Calculated properties

Within r2SCAN, hexagonal intermetallic MgAu2Ga (P6_3/mmc, No. 194) is found to have a unit cell volume (8 atoms) of 144.7 Å³.

trigonal titanium zirconium platinum sulfide TiZrPtS6 (P3m1, No. 156) was studied in HSE06+D3(BJ), where its unit cell volume equals 170.8 Å³ and its number of atoms in the cell equals 9.